monoclinic Na₃Ca₂WO₆ in C2/m; r2SCAN+U; distance to the convex hull 30 meV per atom; density 4.68 g/cm³
tetragonal EuBi₂O₄Cl in P4/mmm; r2SCAN; distance to the convex hull 0.0 meV per atom; cohesive energy 4.44 eV/atom; density 8.13 g/cm³; formation energy with SOC -1.916 eV/atom
monoclinic CaCuP₂O₇ in P2₁/c; r2SCAN+U; distance to the convex hull 0.0 meV per atom; density 3.56 g/cm³
K2In2Te3 in C2/m; r2SCAN+rVV10; distance to the convex hull 0.0 meV per atom; cohesive energy 2.97 eV/atom; density 4.40 g/cm³; formation energy with SOC -0.878 eV/atom
monoclinic Cs₂NaTiF₆ in C2/m; r2SCAN+U; distance to the convex hull 0.0 meV per atom; density 4.33 g/cm³
K3CeU2O9 in P3m1; r2SCAN+U; distance to the convex hull 31 meV per atom; density 6.02 g/cm³
tetragonal Tl₂RuCl₆ in I4/mmm; r2SCAN+rVV10; distance to the convex hull 0.0 meV per atom; cohesive energy 3.21 eV/atom; density 5.31 g/cm³; formation energy with SOC -1.026 eV/atom
orthorhombic Li₅MnH₈ in Cmmm; r2SCAN; distance to the convex hull 27 meV per atom; cohesive energy 2.45 eV/atom; density 1.32 g/cm³